Calculated properties

Crystal; Symmetry; System; Functional; Remark; Result
hexagonal La2Cu2PbSn; P-6m2; (0001) in-plane biaxial strain of -1.6%; DFT (PBEsol); -; cell volume per atom 24 Å³/atom
hexagonal FeIr3; P6_3/mmc; -; DFT (LDA); not the ground state; magnetization M 0.7 Bohr magnetons per atom
ZnO; -; titanium hopping between interstitial positions, net charge +4; DFT (r2SCAN); "In r2SCAN a form with the displaced host atom further from the guest, or the host further rearranged, lies up to 0.5 eV below the lowest compact form; this method missed its lab check"; Em in the (0 0 1) plane 1.32 eV
monoclinic Ba2SrGe12O27; C2; -; DFT (r2SCAN); -; compression modulus 99 GPa
cubic RhInBi(110); F-43m; 6.8 Å thick layer; r2SCAN+SOC; -; density of electronic states g(E) within roughly 0.2 eV on either side of the Fermi level 0.605 states/eV per atom
monoclinic HgCd2S3; Cc; free holes; HSE06+SOC; -; "900 K Seebeck coefficient when doped to 1e+18 carriers per cubic centimeter 722 μV/K; 900 K Seebeck coefficient when doped to 1e+19 carriers per cubic centimeter 524 μV/K; 900 K Seebeck coefficient when doped to 1e+20 carriers per cubic centimeter 328 μV/K; 900 K Seebeck coefficient when doped to 1e+21 carriers per cubic centimeter 144 μV/K"
Fe2Rh5Sn; Pbam; -; DFT (r2SCAN); -; "local magnetic moment on Fe 3.43 Bohr magnetons; local magnetic moment on Sn -0.04 Bohr magnetons"
tetragonal CoNiP; P4/nmm; -; DFT (PBEsol); -; E_form -0.6 eV atom⁻¹
tetragonal VCuAu2; P4/mmm; -; DFT (r2SCAN); -; "color coordinate L* 83; redness (a*) -1; colour coordinate b* 2; chroma C* 2"
trigonal Mo3SnS6Se2; P3m1; -; r2SCAN+D3(BJ); -; density of electronic states g(E) within roughly 0.4 eV on either side of the Fermi level 0.060 states/eV per atom
zircon-type calcium chromate (100)/zircon-type gadolinium vanadate (100) stack; -; -; r2SCAN+rVV10; -; "interface separation energy 1.26 J m-2; shortest distance across the interface 2.30 Å; interface dipole (ID) -0.175 eV"
rhombohedral Li2BiIrO6; R3; -; hybrid DFT (HSE06); -; calculated band gap 0.3 eV
tetragonal MnCuAu4; P4/mmm; -; DFT (r2SCAN); -; magnitude of the Mn spin magnetic moment with spin-orbit coupling 4.16 Bohr magnetons
tetragonal NaAgAl2S4; I-4; (001) in-plane biaxial strain of -2%; hybrid DFT (HSE06); without LO-TO splitting; highest optical phonon frequency at Γ 444 cm⁻¹
tetragonal TmOI; P4/nmm; Zr(Tm), at the allowed chemical potentials that minimize its formation energy; r2SCAN+rVV10 with HSE06 band edges; -; formation energy for EF in the middle of the band gap -0.30 eV
Ba2TmO3Cl; P4/nmm; -; hybrid DFT (HSE06); 4f levels left out; calculated direct gap Eg^dir 4.98 eV
monoclinic C8H4N2S2; P2_1/c; -; GW (G0W0 from r2SCAN); -; calculated band gap 5.1 eV
trigonal RbCdIrCl6; P312; -; DFT (PBEsol); without LO-TO splitting; highest optical phonon frequency at Γ 328 cm⁻¹
YFe3Ge2; P63/mmc; -; DFT (r2SCAN); -; "largest local spin moment inside an integration sphere 2.80 Bohr magnetons; mean spin-splitting energy over the uppermost 1 eV of the occupied bands 0.033 eV; avg. spin splitting (CBM to CBM + 1 eV) 0.068 eV; maximal spin polarization P of the charge current 0.0 %; energy by which the best altermagnetic configuration is favored over the best non-altermagnetic one -1.1 meV per magnetic atom"
orthorhombic Ag2CoScF7; Imma; -; r2SCAN+U; -; "number of 4d electrons per silver atom in filled states 10; occupied Ag 4d band centre relative to the VBM -1.24 eV; number of 3d electrons per cobalt atom in filled states 7.1; occupied Co 3d band centre relative to the VBM -2.16 eV; number of 3d electrons per scandium atom in filled states 1.0; occupied Sc 3d band centre relative to the VBM -5.12 eV"
orthorhombic Y2GeNbN5; Cmc2_1; -; r2SCAN+SOC; The undoped crystal's own electrons and holes change the coefficient by 10 μV/K or more up to 10¹⁸ per cm³ at 600 K and up to 10¹⁹ at 900 K, and the second set's often at heavier doping and lower temperature too. Those values, of which some even have their sign reversed, hang on the gap, and on giving electrons and holes the same relaxation time. r2SCAN usually makes a gap too narrow. HSE06 gives these bands a gap of 1.09 eV; "intrinsic Saa(300 K) -649 μV/K; intrinsic Saa(600 K) -394 μV/K; intrinsic Saa(900 K) -308 μV/K; Seebeck tensor component Sbb at 300 K without doping -191 μV/K; Seebeck tensor component Sbb at 600 K without doping 26 μV/K; Seebeck tensor component Sbb at 900 K without doping 102 μV/K"
Ba2Ni2Zn7; P-1; -; DFT (r2SCAN); -; maximum ρλ over the transport axes 43.6 ×10⁻¹⁶ Ω m²
orthorhombic CaV2O4; C222_1; -; r2SCAN+U; -; "abs(CQ) for V 7.30 MHz; highest V NQR frequency 1.47 MHz"
Y2IrInC; P4/mmm; -; DFT (r2SCAN); -; "main component Vzz of the EFG tensor at Y -12.0 ×10²¹ V/m²; EFG asymmetry parameter η at the Y site 0.83; main component Vzz of the EFG tensor at In -11.0 ×10²¹ V/m²; EFG asymmetry parameter η at the In site 0.00; abs(CQ) for In 206 MHz; highest In NQR frequency 34.4 MHz"
orthorhombic BaY4Te6; Cmcm; -; r2SCAN+rVV10; -; "partial DOS of Ba 5d states at EF per eV and Ba atom 0.10; partial DOS of Y 4d states at EF per eV and Y atom 0.79; partial DOS of Te 5s states at EF per eV and Te atom 0.004; partial DOS of Te 5p states at EF per eV and Te atom 0.072"
hexagonal KBeAs; P-6m2; -; DFT (r2SCAN); -; "density 3.001 g cm⁻³; mean NN distance 2.639 Å; unit cell dimension a 3.875 Å; lattice parameter c 5.235 Å; mean As-site bond distance (CN = 3) 2.237 Å"
cubic diamond (C); -; Be(C)–Si(C); hybrid DFT (HSE06); -; "pair binding energy (EF at the VBM, positive if bound) 2.89 eV; pair binding energy (EF at midgap, positive if bound) 0.98 eV; pair binding energy (EF at the CBM, positive if bound) -1.92 eV; pair binding energy (neutral pair from neutral constituents, positive if bound) 2.98 eV"
tetragonal Er2Mg2Ru; I4/mmm; -; DFT (r2SCAN); -; "vibrational free energy at 50 K 25 meV/atom; vibrational free energy at 100 K 21 meV/atom; vibrational free energy at 200 K -2 meV/atom; vibrational free energy at 298 K -35 meV/atom; vibrational free energy at 600 K -182 meV/atom; vibrational free energy at 1000 K -436 meV/atom"
NaGaO2; Pna21; N on O's site, site 4a at 0.11 0.16 0.44, in the growth that favours it most; r2SCAN with HSE06 band edges; -; "formation energy in the +1 charge state with the Fermi level at the valence band maximum 0.95 eV; formation energy in the 0 charge state with the Fermi level at the valence band maximum 2.06 eV; formation energy in the -1 charge state with the Fermi level at the valence band maximum 5.16 eV"
TiPt8; I4/mmm; dilute Al solute; DFT (r2SCAN); "it replaces Ti; with a chemical potential of -4.39 eV for the replaced atom"; solution enthalpy referenced to the pure solute element -3.10 eV
tetragonal Ba2Ag3Zn4Ga; P-4m2; -; DFT (r2SCAN); -; "width of the energy range where the principal components of Re ε differ in sign 0.00 eV; avg. Im ε_inter for λ from 800 to 2500 nm 47"
orthorhombic Ag3ZnAl2; Pmmn; -; DFT (r2SCAN); -; E_form 0.0 eV atom⁻¹